Simulation summary

Ta2MoPd [Fm-3m]; DFT (r2SCAN); conventional cell volume 265.2 Å³; number of atoms in the cell 16; volume per atom 16.57 Å³